Computed values

RbTlTiO₃ in Cmcm, No. 63
functional: r2SCAN+rVV10
κL along a at 300 K (BTE, r2SCAN): 0.88 W/(m·K)
b-axis lattice thermal conductivity at 300 K from the Boltzmann transport equation with r2SCAN: 0.53 W/(m·K)
lattice thermal conductivity along the c axis at 300 K (BTE, r2SCAN): 2.88 W/(m·K)
phonon MFP at 50% of cumulative κL at 300 K from the Boltzmann transport equation with r2SCAN: 2.0 nm
isotope-pure κph at T = 300 K, averaged over directions (BTE, r2SCAN): 1.44 W/(m·K)
four-phonon contribution to the total scattering rate of heat-carrying phonons at 300 K (BTE, r2SCAN): 17.0 %

ordered In₀.₂₅Ga₀.₇₅Te in P6₃mc, No. 186
functional: r2SCAN+rVV10
κL along a at 300 K (BTE, r2SCAN): 11.80 W/(m·K)
b-axis lattice thermal conductivity at 300 K from the Boltzmann transport equation with r2SCAN: 11.80 W/(m·K)
lattice thermal conductivity along the c axis at 300 K (BTE, r2SCAN): 0.54 W/(m·K)
phonon MFP at 50% of cumulative κL at 300 K from the Boltzmann transport equation with r2SCAN: 92.3 nm
isotope-pure κph at T = 300 K, averaged over directions (BTE, r2SCAN): 8.38 W/(m·K)
four-phonon contribution to the total scattering rate of heat-carrying phonons at 300 K (BTE, r2SCAN): 13.2 %

GaAlSb2 in P-4m2
functional: r2SCAN+rVV10
κL along a at 300 K (BTE, r2SCAN): 43.34 W/(m·K)
b-axis lattice thermal conductivity at 300 K from the Boltzmann transport equation with r2SCAN: 43.34 W/(m·K)
lattice thermal conductivity along the c axis at 300 K (BTE, r2SCAN): 38.91 W/(m·K)
phonon MFP at 50% of cumulative κL at 300 K from the Boltzmann transport equation with r2SCAN: 1089.8 nm
isotope-pure κph at T = 300 K, averaged over directions (BTE, r2SCAN): 42.79 W/(m·K)
four-phonon contribution to the total scattering rate of heat-carrying phonons at 300 K (BTE, r2SCAN): 21.0 %

ordered Mg₀.₂Hg₀.₈Te in I4̄m2, No. 119
functional: r2SCAN meta-GGA
remark: without scattering by electrons
κL along a at 300 K (BTE, r2SCAN): 0.77 W/(m·K)
b-axis lattice thermal conductivity at 300 K from the Boltzmann transport equation with r2SCAN: 0.77 W/(m·K)
lattice thermal conductivity along the c axis at 300 K (BTE, r2SCAN): 0.62 W/(m·K)
isotope-pure κph at T = 300 K, averaged over directions (BTE, r2SCAN): 0.72 W/(m·K)
r2SCAN Boltzmann-transport lattice thermal conductivity κl along the best-conducting direction at 300 K: 0.77 W/(m·K)

Ba2EuNbO6 in C2/m
functional: r2SCAN meta-GGA
remark: without scattering by spins
κL along a at 300 K (BTE, r2SCAN): 1.38 W/(m·K)
b-axis lattice thermal conductivity at 300 K from the Boltzmann transport equation with r2SCAN: 1.36 W/(m·K)
lattice thermal conductivity along the c axis at 300 K (BTE, r2SCAN): 1.43 W/(m·K)
isotope-pure κph at T = 300 K, averaged over directions (BTE, r2SCAN): 1.40 W/(m·K)
r2SCAN Boltzmann-transport lattice thermal conductivity κl along the best-conducting direction at 300 K: 1.45 W/(m·K)

MgZr(BO₃)₂ in R3̄, No. 148
functional: r2SCAN meta-GGA
κL along a at 300 K (BTE, r2SCAN): 9.93 W/(m·K)
b-axis lattice thermal conductivity at 300 K from the Boltzmann transport equation with r2SCAN: 9.93 W/(m·K)
lattice thermal conductivity along the c axis at 300 K (BTE, r2SCAN): 7.77 W/(m·K)
phonon MFP at 50% of cumulative κL at 300 K from the Boltzmann transport equation with r2SCAN: 31.9 nm
isotope-pure κph at T = 300 K, averaged over directions (BTE, r2SCAN): 9.48 W/(m·K)
four-phonon contribution to the total scattering rate of heat-carrying phonons at 300 K (BTE, r2SCAN): 4.0 %

CaZnF₄ in I4₁/a, No. 88
functional: r2SCAN meta-GGA
κL along a at 300 K (BTE, r2SCAN): 2.34 W/(m·K)
b-axis lattice thermal conductivity at 300 K from the Boltzmann transport equation with r2SCAN: 2.34 W/(m·K)
lattice thermal conductivity along the c axis at 300 K (BTE, r2SCAN): 1.71 W/(m·K)
phonon MFP at 50% of cumulative κL at 300 K from the Boltzmann transport equation with r2SCAN: 3.6 nm
isotope-pure κph at T = 300 K, averaged over directions (BTE, r2SCAN): 2.14 W/(m·K)
four-phonon contribution to the total scattering rate of heat-carrying phonons at 300 K (BTE, r2SCAN): 21.3 %

TiSn₇O₁₆ in Immm, No. 71
functional: r2SCAN meta-GGA
κL along a at 300 K (BTE, r2SCAN): 23.98 W/(m·K)
b-axis lattice thermal conductivity at 300 K from the Boltzmann transport equation with r2SCAN: 21.74 W/(m·K)
lattice thermal conductivity along the c axis at 300 K (BTE, r2SCAN): 24.69 W/(m·K)
phonon MFP at 50% of cumulative κL at 300 K from the Boltzmann transport equation with r2SCAN: 75.0 nm
isotope-pure κph at T = 300 K, averaged over directions (BTE, r2SCAN): 24.18 W/(m·K)
four-phonon contribution to the total scattering rate of heat-carrying phonons at 300 K (BTE, r2SCAN): 4.0 %

CaAlO(BO₃) in Ccc2, No. 37
functional: r2SCAN meta-GGA
κL along a at 300 K (BTE, r2SCAN): 3.72 W/(m·K)
b-axis lattice thermal conductivity at 300 K from the Boltzmann transport equation with r2SCAN: 2.84 W/(m·K)
lattice thermal conductivity along the c axis at 300 K (BTE, r2SCAN): 4.61 W/(m·K)
phonon MFP at 50% of cumulative κL at 300 K from the Boltzmann transport equation with r2SCAN: 26.5 nm
isotope-pure κph at T = 300 K, averaged over directions (BTE, r2SCAN): 3.77 W/(m·K)
four-phonon contribution to the total scattering rate of heat-carrying phonons at 300 K (BTE, r2SCAN): 13.5 %

BaSrY₄O₈ in Pmc2₁, No. 26
functional: r2SCAN meta-GGA
κL along a at 300 K (BTE, r2SCAN): 6.50 W/(m·K)
b-axis lattice thermal conductivity at 300 K from the Boltzmann transport equation with r2SCAN: 2.28 W/(m·K)
lattice thermal conductivity along the c axis at 300 K (BTE, r2SCAN): 2.64 W/(m·K)
phonon MFP at 50% of cumulative κL at 300 K from the Boltzmann transport equation with r2SCAN: 23.3 nm
isotope-pure κph at T = 300 K, averaged over directions (BTE, r2SCAN): 3.81 W/(m·K)
four-phonon contribution to the total scattering rate of heat-carrying phonons at 300 K (BTE, r2SCAN): 11.9 %

AlN (aluminum nitride)
functional: r2SCAN meta-GGA
κL along a at 300 K (BTE, r2SCAN): 341.58 W/(m·K)
b-axis lattice thermal conductivity at 300 K from the Boltzmann transport equation with r2SCAN: 341.58 W/(m·K)
lattice thermal conductivity along the c axis at 300 K (BTE, r2SCAN): 308.51 W/(m·K)
phonon MFP at 50% of cumulative κL at 300 K from the Boltzmann transport equation with r2SCAN: 261.6 nm
isotope-pure κph at T = 300 K, averaged over directions (BTE, r2SCAN): 330.86 W/(m·K)
four-phonon contribution to the total scattering rate of heat-carrying phonons at 300 K (BTE, r2SCAN): 2.0 %
measured: thermal conductivity 180 W/(m K) (substrate ceramic), thermal conductivity 170 W/(m K) (manufacturer's data)

wurtsalt ZnZrN₂
functional: r2SCAN meta-GGA
κL along a at 300 K (BTE, r2SCAN): 8.24 W/(m·K)
b-axis lattice thermal conductivity at 300 K from the Boltzmann transport equation with r2SCAN: 8.24 W/(m·K)
lattice thermal conductivity along the c axis at 300 K (BTE, r2SCAN): 7.34 W/(m·K)
phonon MFP at 50% of cumulative κL at 300 K from the Boltzmann transport equation with r2SCAN: 21.0 nm
isotope-pure κph at T = 300 K, averaged over directions (BTE, r2SCAN): 8.12 W/(m·K)
four-phonon contribution to the total scattering rate of heat-carrying phonons at 300 K (BTE, r2SCAN): 10.0 %